Calculated properties

Calculations on ReLiO2F4 (#113) with DFT (r2SCAN) yield a Miller's delta of 0.004 pm/V.